Simulation summary

With r2SCAN, we obtain for Sr10Al2ClF25 [Fd-3m] a cell volume of 4396 Å³ and a number of formula units Z of 8.

Calculations on monoclinic RhSbO₄ [P2₁/c, monoclinic] with r2SCAN+rVV10 yield a cell volume of 133.2 Å³ and a number of formula units Z of 2.

Calculations on BaSn2S5 [Pccn] with PBE yield a cell volume (32 atoms) of 853.4 Å³.

With r2SCAN, we obtain for rhombohedral NbHf₄CN₄ [R3m, rhombohedral] a cell volume (hexagonal axes) of 345.8 Å³ and a number of atoms in the cell of 30.

Calculations on trigonal TiMnAsSb [P3m1, trigonal] with PBE yield a cell volume (4 atoms) of 75.41 Å³.

Calculations on rhombohedral scandium orthoaluminate (ScAlO₃) [R3c, rhombohedral] with SevenNet-l3i5+D3(BJ) (machine-learned potential) yield a cell volume (hexagonal axes, 30 atoms) of 295.0 Å³ and a volume per atom of 9.832 Å³.

Calculations on trigonal WMoAgCs₃O₈ [P3m1, trigonal] with r2SCAN yield a cell volume (14 atoms) of 286.5 Å³.

Calculations on α-elemental tantalum with spline MEAM (force field) yield a cell volume (2 atoms) of 36.71 Å³.

With r2SCAN+D3(BJ), we obtain for trigonal Mo₂TaS₂Se₄ [P3m1, trigonal] a cell volume of 185.7 Å³ and a number of formula units Z of 1.

Calculations on tetragonal W₃As₄ [I4/mmm, tetragonal] with PBEsol yield a cell volume (Z = 2) of 220.6 Å³.

With r2SCAN+rVV10, we obtain for orthorhombic HgPbTl₂Se₄ [I222, orthorhombic] a cell volume of 421.8 Å³, a number of atoms in the cell of 16 and a volume per atom of 26.36 Å³.

Calculations on rhombohedral NiHgSe₂ [R3̄m, rhombohedral] with r2SCAN+rVV10 yield a cell volume (hexagonal axes) of 1416 Å³ and a number of atoms in the cell of 72.

Calculations on monoclinic GaAgZr [C2/m, monoclinic] with r2SCAN yield a cell volume (Z = 4) of 221.1 Å³.

Calculations on rhombohedral Li₇SbO₆ [R3, rhombohedral] with PBEsol yield a cell volume (hexagonal axes, Z = 3) of 388.9 Å³.

Calculations on tetragonal BiTlF₄ [P4/mmm, tetragonal] with PBEsol yield a cell volume (Z = 1) of 104.4 Å³ and a volume per atom of 17.40 Å³.

With r2SCAN, we obtain for orthorhombic Ru₅Nb₂Si₃ [Cmc2₁, orthorhombic] a cell volume of 567.2 Å³, a number of formula units Z of 4 and a volume per atom of 14.18 Å³.

Calculations on Sc2Cl3Br3 [R3] with vdW-DF-cx yield a cell volume (hexagonal axes, 24 atoms) of 636.0 Å³ and a volume per atom of 26.50 Å³.

With PET-OMat-S (machine-learned potential), we obtain for rhombohedral Ni₃RuLu₂ [R3̄m, rhombohedral] a cell volume (hexagonal axes, Z = 3) of 275.0 Å³.

Calculations on hexagonal Sn₂Ag₃Au₃ [P6̄m2, hexagonal] with MACE-MPA-0 (machine-learned potential) yield a cell volume of 156.8 Å³ and a number of formula units Z of 1.

Calculations on tetragonal caesium triborate (CsB₃O₅) [P4₁2₁2, tetragonal] with r2SCAN yield a cell volume of 565.2 Å³ and a number of formula units Z of 4.

With HSE06, we obtain for orthorhombic ZnCd₂Te₂Se [Cmc2₁, orthorhombic] a cell volume of 739.9 Å³, a number of atoms in the cell of 24 and a volume per atom of 30.83 Å³.

With r2SCAN, we obtain for orthorhombic Pd₇Se₄ [P2₁2₁2, orthorhombic] a cell volume (Z = 2) of 386.5 Å³.

With r2SCAN, we obtain for YbNi2 [Fd-3m] a cell volume of 350.6 Å³, a number of atoms in the cell of 24 and a volume per atom of 14.61 Å³.

Calculations on monoclinic VP₂O₇ [C2/c, monoclinic] with r2SCAN+U yield a cell volume of 484.0 Å³, a number of formula units Z of 4 and a volume per atom of 12.10 Å³.

With PBEsol, we obtain for monoclinic germanium monophosphide a cell volume of 470.9 Å³, a number of atoms in the cell of 24 and a volume per atom of 19.62 Å³.

Calculations on rhombohedral AlGaIn₂P₄ [R3m, rhombohedral] with r2SCAN yield a cell volume (hexagonal axes) of 551.5 Å³ and a number of formula units Z of 3.

With PBEsol, we obtain for trigonal MgCsSbCl₆ [P312, trigonal] a cell volume of 299.6 Å³, a number of atoms in the cell of 9 and a volume per atom of 33.29 Å³.

Calculations on Ba2OS [P3m1] with PBE yield a cell volume of 140.1 Å³, a number of atoms in the cell of 4 and a volume per atom of 35.01 Å³.

With vdW-DF3-opt2, we obtain for orthorhombic niobium(IV) oxide (NbO₂) [Pbca, orthorhombic] a cell volume of 258.9 Å³ and a number of atoms in the cell of 24.

With r2SCAN+SOC, we obtain for hexagonal Ga₂La [P6/mmm, hexagonal] a cell volume of 71.73 Å³ and a number of formula units Z of 1.

Calculations on Ni3Si4O12 [P-1] with r2SCAN+U+rVV10 yield a cell volume of 214.5 Å³ and a number of atoms in the cell of 19.

With PET-OMAD-S+D3(BJ) (machine-learned potential), we obtain for K2NaSbS2Se2 [Fmm2] a cell volume of 812.2 Å³ and a number of atoms in the cell of 32.